Crystal  Space group  Functional  Remark  Result
Mn6RuPtN2  P4/mmm  DFT (PBE)  doubtful  unit cell volume 116.8 Å³; number of formula units Z 1
Si39P2Se40S39  P1, triclinic  vdW-DF3-opt2  -  unit cell volume (120 atoms) 2947 Å³
lanthanum indium sulfide (LaInS2)  R-3m, rhombohedral  DFT (PBEsol)  -  unit cell volume (hexagonal axes, Z = 3) 331.0 Å³
Cd2SeTe  P3m1, trigonal  DFT (PBEsol)  -  unit cell volume (4 atoms) 123.5 Å³
Ba5Ta4O14  Amm2  r2SCAN meta-GGA  -  unit cell volume 711.2 Å³; number of atoms in the cell 46; volume per atom 15.46 Å³
sodium lithium fluoride (Na2LiF3)  C2/m, monoclinic  DFT (PBEsol)  -  unit cell volume 263.3 Å³; number of atoms in the cell 24
hafnium zirconium nitride (HfZr3N4)  P-6m2, hexagonal  PET-OMAD-S (machine-learned potential)  -  unit cell volume (8 atoms) 93.06 Å³
tetratantalum hafnium pentacarbide  I4/m, tetragonal  r2SCAN meta-GGA  -  unit cell volume (Z = 2) 226.7 Å³; volume per atom 11.33 Å³
Al5N2P2Sb  I-4m2, tetragonal  r2SCAN meta-GGA  -  unit cell volume (Z = 2) 338.0 Å³
LuScTi4Co6 intermetallic  I4/mmm, tetragonal  r2SCAN meta-GGA  -  unit cell volume (24 atoms) 344.7 Å³; volume per atom 14.36 Å³
magnesium rhodium silicide (Mg3Rh2Si3)  Pnma, orthorhombic  r2SCAN meta-GGA  -  unit cell volume (Z = 4) 531.8 Å³; volume per atom 16.62 Å³
cobalt cadmium boride (CoCdB2)  Amm2, orthorhombic  DFT (PBEsol)  doubtful  unit cell volume (8 atoms) 85.58 Å³